DFT results

[r2SCAN+rVV10] δ-NbN (100)/BaSrTi2O6 (100) [perovskite (110)] interface (remark: this method failed a lab check: work of separation): ideal work of separation (W_sep) = 1.51 J m⁻²